crystal	space group	theory	remark	result
spinel Co2ZnO4	-	r2SCAN meta-GGA	-	total spin moment 0.01 μB/formula unit
Cu3Cs2Se3	Cm, No. 8	GGA-PBEsol	-	total magnetic moment 0.00 μB/formula unit
EuPdTl2	Cmcm	r2SCAN meta-GGA	-	total magnetic moment 7.1 μB/formula unit
rock-salt MnO	Fm-3m, No. 225	revPBE+D3	D3 may have made this false; in its own antiferromagnetic order	net magnetic moment 0.00 μB/formula unit
Ti3PbO7	P21/m, No. 11	r2SCAN meta-GGA	-	magnetic moment 0.00 μB/formula unit
ZnBaGe	I41md, No. 109	r2SCAN meta-GGA	-	total magnetic moment per formula unit 0.00 μB
WSrSiN4	P63, No. 173	r2SCAN meta-GGA	-	total spin moment 0.00 μB/formula unit
LaCoGeSi	P21/m	r2SCAN meta-GGA	-	net moment 0.77 μB per formula unit
Rb4MgZnO4	I222	HSE06 hybrid DFT	-	total magnetic moment 0.00 μB/formula unit
2H-AlAgO2	-	GGA-PBE	-	total spin moment per formula unit 0.00 μB
CaCdPd2Sn4O12	Pmmm	r2SCAN+rVV10	-	net moment per formula unit 0.00 μB
Cu5S3	R-3m, No. 166	GGA-PBEsol	-	net moment per formula unit 0.00 μB